{"formula": "Sc8C2N3", "sg": "C2/m", "xc": "PBEsol with the coupling to phonons", "linear specific heat coefficient [mJ/(mol K²)]": 11.23}